First-principles data

crystal & symmetry & theory & result \\
\hline
SiGe₃O₈ & Cc & PBEsol & conventional cell volume 614.1 Å³; number of formula units Z 4 \\
NaYS2 & P-3m1 & HSE06 & volume of the conventional unit cell (4 atoms) 92.53 Å³; volume per atom 23.13 Å³ \\
NaZr2N3 & Immm & PBEsol & unit cell volume (12 atoms) 145.1 Å³; volume per atom 12.09 Å³ \\
zinc silicon phosphide & P4̄m2 & r²SCAN & cell volume V (Z = 1) 75.36 Å³; volume per atom 18.84 Å³ \\
In₂SiTe₆ & Cm & r2SCAN+rVV10 & volume of the conventional unit cell 563.9 Å³; number of formula units Z 2 \\
A-site-ordered spinel CuInCr₄S₈ & - & MACE-MPA-0 (machine-learned potential) & cell volume (Z = 4) 1042 Å³; volume per atom 18.61 Å³ \\
MgAg2 & P63/mmc & EAM (force field) & cell volume V 233.8 Å³; number of atoms in the cell 12; volume per atom 19.48 Å³ \\
Ti₈Sn & I4/mmm & r²SCAN & conventional cell volume (18 atoms) 318.7 Å³ \\